Q: What does PET-OMat-S (machine-learned potential) give for nickel subsulfide (#155)?
A: The volume of the unit cell (hexagonal axes) is 200.3 Å³ and the number of formula units Z is 3.

Task: estimate the HSE result for Nb3ZrC3 (#160).
Answer: volume of the unit cell (hexagonal axes, 21 atoms) 269.0 Å³

Task: estimate the GGA-PBEsol result for Na3Cu2F5 (I4/mmm).
Answer: volume of the unit cell 244.8 Å³ and number of formula units Z 2

Q: What does r2SCAN+SOC give for TlYGeBr6 (#149)?
A: The volume of the unit cell (9 atoms) is 324.5 Å³.

Task: estimate the GGA-PBEsol result for Zn3Ca2 (#127).
Answer: volume of the unit cell (10 atoms) 224.1 Å³

Task: estimate the rVV10 result for HfSeHI (#160).
Answer: volume of the unit cell (hexagonal axes, 12 atoms) 253.2 Å³ and volume per atom 21.10 Å³

Task: estimate the MEAM (force field) result for Fe3Mn (#65).
Answer: volume of the unit cell 94.81 Å³, number of formula units Z 2 and volume per atom 11.85 Å³

Task: estimate the SCAN result for PbTaO3 (Pm-3m).
Answer: volume of the unit cell 65.77 Å³ and number of atoms in the cell 5

Task: estimate the r2SCAN+D3(BJ) result for AuS2Br (#20).
Answer: volume of the unit cell (16 atoms) 416.1 Å³

Task: estimate the r²SCAN result for Ba2(SO4)2·H2O (#152).
Answer: volume of the unit cell 673.2 Å³ and number of atoms in the cell 45

Q: What does MEAM (force field) give for Ni4Co2FeMn (#25)?
A: The volume of the unit cell is 90.21 Å³ and the number of formula units Z is 1.

Q: What does GGA-PBEsol give for Au2Pd3Ca (#191)?
A: The volume of the unit cell is 110.8 Å³ and the number of atoms in the cell is 6.

Q: What does r2SCAN+rVV10 give for Cu2CdGeTe4 (I-42m)?
A: The volume of the unit cell is 450.7 Å³ and the number of atoms in the cell is 16.

Task: estimate the GGA-PBEsol result for Cu5Co (#10).
Answer: volume of the unit cell 66.98 Å³ and number of formula units Z 1

Q: What does PET-OMAD-S (machine-learned potential) give for potassium thioantimonite (#161)?
A: The volume of the unit cell (hexagonal axes) is 1212 Å³, the number of formula units Z is 6 and the volume per atom is 28.86 Å³.

Q: What does MACE-MPA-0 (machine-learned potential) give for GaMnCu2Se4 (#121)?
A: The volume of the unit cell is 362.7 Å³ and the number of formula units Z is 2.

Task: estimate the GGA-PBEsol result for Ru2P (Pnma).
Answer: volume of the unit cell (12 atoms) 154.8 Å³ and volume per atom 12.90 Å³

Task: estimate the rev-vdW-DF2 result for ZnNaAs (#129).
Answer: volume of the unit cell (6 atoms) 122.2 Å³

Q: What does HSE give for Ti7Sn3O20 (Cmmm)?
A: The volume of the unit cell (Z = 2) is 648.6 Å³.

Task: estimate the optB88-vdW result for Sn4S2Se5Te (#156).
Answer: volume of the unit cell (12 atoms) 330.3 Å³ and volume per atom 27.52 Å³

Q: What does MACE-MPA-0 (machine-learned potential) give for V3Re4Si (Pmmm)?
A: The volume of the unit cell is 110.1 Å³ and the number of atoms in the cell is 8.

Q: What does r²SCAN give for Al5Ru6Cr (#65)?
A: The volume of the unit cell is 315.4 Å³ and the number of atoms in the cell is 24.

Q: What does r²SCAN give for Sn2Pb2TeSSe2 (#123)?
A: The volume of the unit cell (24 atoms) is 699.8 Å³.

Q: What does r²SCAN give for In8Y2LaCa (#160)?
A: The volume of the unit cell (hexagonal axes) is 939.2 Å³ and the number of formula units Z is 3.